{"formula": "Mg2CdZnTe4", "sg": "I-42m, tetragonal", "xc": "hybrid DFT (HSE06)", "volume of the conventional unit cell [Å³]": 526.2, "number of formula units Z": 2}
{"formula": "Lu2Au3Hg", "sg": "P4mm, tetragonal", "xc": "DFT (r2SCAN)", "volume of the conventional unit cell [Å³]": 122.4, "number of atoms in the cell": 6, "volume per atom [Å³]": 20.40}